DFT results

| Compound | Symmetry | Functional | Result |
|---|---|---|---|
| Ca3MgO4 | Cmmm | r2SCAN meta-GGA | unit cell volume 203.4 Å³; number of formula units Z 2 |
| CoPt2Al2 | Imm2 | EAM (force field) | unit cell volume 144.6 Å³; number of formula units Z 2; volume per atom 14.46 Å³ |
| Pb5S2SeTe2 | Imm2 | r2SCAN meta-GGA | unit cell volume (20 atoms) 609.6 Å³ |
| ScInTe2 | Cm | r²SCAN+SOC | unit cell volume (Z = 2) 249.0 Å³ |
| BiZr2F11 | Ibam | r2SCAN meta-GGA | unit cell volume 849.0 Å³; number of formula units Z 4; volume per atom 15.16 Å³ |
| Ag2CdBr4 | Fmm2 | HSE06 hybrid DFT | unit cell volume (Z = 4) 956.8 Å³ |
| Nowotny–Juza LiMgAs | - | PET-OMat-S (machine-learned potential) | unit cell volume (12 atoms) 239.1 Å³ |
| BiTe3 | P4/mmm | DFT-LDA | unit cell volume (4 atoms) 124.5 Å³; volume per atom 31.14 Å³ |